With r²SCAN+U, we obtain for Nb$_2$CoBaO$_8$ (P$\bar{1}$) a C$_{11}$ of 71.5 GPa, a C$_{12}$ of 27.1 GPa, a C$_{13}$ of 35.9 GPa, a C$_{22}$ of 143 GPa, a C$_{23}$ of 31.6 GPa and a C$_{33}$ of 103 GPa.
Calculations on Y$_6$C$_3$Se$_2$ (C2/m) with DFT-r2SCAN yield a C$_{46}$ of 11.4 GPa.
Calculations on CoPt6Cu (Fm-3m) with DFT-r2SCAN yield a C$_{11}$ of 329 GPa, a C$_{12}$ of 203 GPa and a C$_{44}$ of 110 GPa.
Calculations on C$_{20}$H$_{14}$CdO$_{10}$ (P$\bar{1}$) with r²SCAN+rVV10 yield a C$_{24}$ of 0.1 GPa, a C$_{25}$ of -2.6 GPa, a C$_{26}$ of 4.1 GPa, a C$_{34}$ of -6.6 GPa, a C$_{35}$ of -12.0 GPa and a C$_{36}$ of 5.8 GPa.
Calculations on WNb$_6$ (R$\bar{3}$) with DFT-r2SCAN yield a C$_{11}$ of 232 GPa, a C$_{12}$ of 165 GPa, a C$_{13}$ of 180 GPa, a C$_{33}$ of 205 GPa, a C$_{44}$ of 45.8 GPa and a C$_{14}$ of -11.1 GPa.
Calculations on C$_{11}$H$_{15}$ClN$_4$ (P2$_1$) with r²SCAN+rVV10 yield a C$_{11}$ of 16.4 GPa, a C$_{12}$ of 12.4 GPa, a C$_{13}$ of 7.7 GPa, a C$_{22}$ of 20.6 GPa, a C$_{23}$ of 10.1 GPa and a C$_{33}$ of 23.1 GPa.
Calculations on CaYMn$_{4}$Ge$_{4}$ (P4/mmm) with DFT-r2SCAN yield a C$_{11}$ of 147 GPa, a C$_{12}$ of 30.6 GPa, a C$_{13}$ of 42.5 GPa, a C$_{33}$ of 146 GPa, a C$_{44}$ of 48.9 GPa and a C$_{66}$ of 44.4 GPa.
With DFT-r2SCAN, we obtain for IrTiGe (P$\bar{6}$m2) a C$_{11}$ of 383 GPa, a C$_{12}$ of 241 GPa, a C$_{13}$ of 73.4 GPa, a C$_{33}$ of 354 GPa and a C$_{44}$ of 63.4 GPa.